Simulation summary

intermetallic Nb5W4Al (space group No. 123) by r2SCAN => C_abs/V of a small sphere in water (400–700 nm) 12 μm²/μm³, C_abs/V of a small sphere in water (700–1350 nm) 3.5 μm²/μm³
RhSi3P3 (space group No. 4), holes by r2SCAN + SOC => thermopower at room temperature for a doping level of 1e+18 cm⁻³ 582 μV K⁻¹, thermopower at room temperature for a doping level of 1e+19 cm⁻³ 384 μV K⁻¹, thermopower at room temperature for a doping level of 1e+20 cm⁻³ 192 μV K⁻¹, thermopower at room temperature for a doping level of 1e+21 cm⁻³ 51 μV K⁻¹
SrAg3 (space group R-3m) by PBEsol => lowest q = 0 optical phonon frequency ν_opt (minus sign if imaginary) 47.94 cm-1
LiLaSe2 (space group R-3m) by sX-LDA => theoretical direct band gap 2.689 eV, directionally averaged hole effective mass (harmonic mean) 0.637 m_e